Computed values

Task: estimate the r²SCAN result for TaPd5As in P4/mmm.
Answer: interband contribution to ε2 at 3 eV 19 and interband contribution to ε2 at 5 eV 8.8

Q: What does r²SCAN give for Pd₆Zn₅Si in #71?
A: The interband contribution to ε2 at 3 eV is 8.4 and the interband contribution to ε2 at 5 eV is 7.0.